First-principles data

GeSiO<sub>4</sub> (C2, #5) by GGA-PBE => volume of the conventional unit cell 386.8 Å³, number of formula units Z 4